{"formula": "ZrSc3In2Al2", "sg": "I4mm, No. 107", "xc": "TPSS", "remark": "doubtful: it includes the strain energy of another functional's geometry", "alloy formation enthalpy from the P4/mmm parent compounds Zr2InAl and Sc2InAl [meV/atom]": 11.33}